Calculations on BiRbGeSe3 in P2_1/m with r²SCAN+rVV10 yield a unit cell volume of 375.8 Å³ and a number of atoms in the cell of 12.

With r²SCAN+U, we obtain for Mg2MnO3 in P2/c a unit cell volume of 236.6 Å³ and a number of atoms in the cell of 24.

With spline MEAM (force field), we obtain for alpha-W a unit cell volume of 32.41 Å³ and a number of atoms in the cell of 2.

With DFT (PBEsol), we obtain for ZnHg2MgSe4 in R3m a unit cell volume (hexagonal axes) of 635.1 Å³, a number of formula units Z of 3 and a volume per atom of 26.46 Å³.

With r²SCAN+rVV10, we obtain for SrCaIBr3 in P21 a unit cell volume of 395.2 Å³, a number of formula units Z of 2 and a volume per atom of 32.93 Å³.

With DFT (r2SCAN), we obtain for As2O5 in P212121 a unit cell volume of 342.7 Å³ and a number of atoms in the cell of 28.

With r²SCAN+D3(BJ), we obtain for HfTi4Te10 in P-3m1 a unit cell volume of 414.8 Å³ and a number of atoms in the cell of 15.

Calculations on PbSiGe2 in Amm2 with vdW-DF2 yield a unit cell volume of 481.4 Å³ and a number of atoms in the cell of 16.

Calculations on MoF3 in R-3c with r²SCAN+U+rVV10 yield a unit cell volume (hexagonal axes, Z = 6) of 325.0 Å³.

With DFT (PBEsol), we obtain for ordered Mg0.25Hg0.75Se0.75Te0.25 in Pmm2 a unit cell volume of 189.2 Å³ and a number of atoms in the cell of 8.

Calculations on Rh2La in P6_3/mmc with MACE-MPA-0 (machine-learned potential) yield a unit cell volume (12 atoms) of 230.8 Å³ and a volume per atom of 19.23 Å³.

Calculations on Pt3Ag2IrMo2 in Pmm2 with hybrid DFT (HSE06) yield a unit cell volume of 122.4 Å³ and a number of formula units Z of 1.

Calculations on AlPt6 in R-3 with DFT (PBEsol) yield a unit cell volume (hexagonal axes) of 313.6 Å³ and a number of formula units Z of 3.

Calculations on Ti2TaBi in P4/mmm with LAK yield a unit cell volume of 78.55 Å³ and a number of formula units Z of 1.

Calculations on GaAgC4N4 in P-43m with WC yield a unit cell volume of 230.3 Å³ and a number of formula units Z of 1.

With MACE-MPA-0 (machine-learned potential), we obtain for gamma-MoC in P-6m2 a unit cell volume (2 atoms) of 20.56 Å³.

Calculations on BiUO4 in R-3m with r²SCAN+rVV10 yield a unit cell volume (hexagonal axes) of 242.8 Å³ and a number of atoms in the cell of 18.

Calculations on Ni2B3 in P6_3/mmc with MACE-MPA-0 (machine-learned potential) (remark: doubtful: it relaxed to a cell whose proportions differ from the given one's by over 8%) yield a unit cell volume of 82.47 Å³ and a number of atoms in the cell of 10.

With DFT (PBEsol), we obtain for Ge2C3 in I-4m2 a unit cell volume of 211.1 Å³ and a number of atoms in the cell of 20.

With DFT (PBEsol), we obtain for HgCd2SeTe2 in Imm2 a unit cell volume of 306.1 Å³ and a number of formula units Z of 2.

Calculations on ordered Zn0.5Mg0.5Se in P1 with hybrid DFT (HSE06) yield a unit cell volume of 395.2 Å³ and a number of atoms in the cell of 16.

With DFT (PBEsol), we obtain for Mn2GeMoO7 in Cm a unit cell volume (22 atoms) of 281.6 Å³.

With DFT (PBEsol), we obtain for RuSe2 in Pa-3 a unit cell volume of 207.4 Å³ and a number of atoms in the cell of 12.

With DFT (r2SCAN), we obtain for Ag2RbSe2 in P-3m1 a unit cell volume (5 atoms) of 136.9 Å³ and a volume per atom of 27.39 Å³.